First-principles data

According to DFT-r2SCAN, Ta2InC (space group P63/mmc) has a volume of the conventional unit cell of 124.2 Å³ and a number of formula units Z of 2.